{"formula": "Ba8PtAu2", "sg": "No. 12", "xc": "r²SCAN", "dNN(Ba–Pt) [Å]": 3.11, "dNN(Ba–Au) [Å]": 3.28}